{"compound": "Ge2V2O7", "space_group": "C2/c", "system": "at 600 K", "method": "r2SCAN+U", "κ_L ∥ a (within one 100 nm grain) [W m-1 K-1]": 2.1, "lattice thermal conductivity along the b axis within a single 100 nm grain [W m-1 K-1]": 2.4, "single-grain lattice thermal conductivity κ_l (c axis, 100 nm grain) [W m-1 K-1]": 2.4}
{"compound": "CuP4N7", "space_group": "Pmn2_1, #31", "system": "electrons as charge carriers", "method": "HSE06 + SOC", "S at carrier concentration 1e+18 cm⁻³ and T = 600 K [μV K⁻¹]": -758, "S at carrier concentration 1e+19 cm⁻³ and T = 600 K [μV K⁻¹]": -559, "S at carrier concentration 1e+20 cm⁻³ and T = 600 K [μV K⁻¹]": -362, "S at carrier concentration 1e+21 cm⁻³ and T = 600 K [μV K⁻¹]": -168}